As measured, K3NaCr2O8 (P-3m1) has a refractive index of 1.728 (at 589 nm, middle principal value). With r²SCAN, we obtain for glaserite-type K3NaCr2O8 an electronic permittivity of 2.71, an ionic permittivity of 5.85, a refractive index of 1.65, a birefringence of 0.014, a reflectance below the gap of 0.060 and an electronic polarisability of 19.0 Å³ per formula unit.
Calculations on Hf2Nb5Te2 (hafnium niobium telluride) (No. 139) with r²SCAN+rVV10 yield a volume of 21 Å³/atom.
Calculations on Tb2OSeF2 (No. 176) (at 600 K) with r²SCAN yield a lattice thermal conductivity of 1.8 W/(m K), an isotopically pure lattice thermal conductivity of 1.8 W/(m K), a lattice thermal conductivity in 100 nm grains of 1.6 W/(m K), a lattice thermal diffusivity of 0.74 mm²/s, an isochoric heat capacity of 2.49 MJ/(m³ K) and a heat capacity weighted anharmonic linewidth percent of frequency of 4.3.
Experiment gives unstrained Sc2Ge2O7 (C2/m) a refractive index of 1.847. With HSE06+BSE, we obtain for scandium pyrogermanate (No. 227) (on the lattice of Sc2Ti2O7) a binding energy of the lowest direct exciton of 0.810 eV, an energy of the lowest bright exciton of 4.617 eV and a refractive index at 589 nm with excitons of 2.107.
Calculations on spinel Y2ZnSe4 with r²SCAN+rVV10 yield a mean on site force constant (Y) of 131 N/m, a mean on site force constant (Zn) of 72 N/m and a mean on site force constant (Se) of 102 N/m.
Calculations on a Mg_Sc center in Sr2ScGaS5 (strontium scandium gallium sulfide) (No. 36) with r²SCAN with HSE06 band edges yield a unpaired electrons (charge +1) of 0.00, a unpaired electrons (charge 0) of 1 and a unpaired electrons (charge -1) of 0.00.
With r²SCAN+U, we obtain for Co(VO)2(PO4)2 (P21/c) a shear modulus of 58.5 GPa, a Young's modulus of 146 GPa, a Poisson ratio of 0.25, a density of 3.75 g/cm³, a hydrostatic bulk modulus of 87.6 GPa and a universal anisotropy index of 0.84.
Calculations on the Pu-Al compound Pu3Al (No. 221) with r²SCAN yield a sizes of spin moments (with spin-orbit coupling, Pu) of 5.16 μB, a sizes of spin moments (with spin-orbit coupling, Al) of 0.16 μB and a net spin moment (with spin-orbit coupling) of 16.94 μB per formula unit.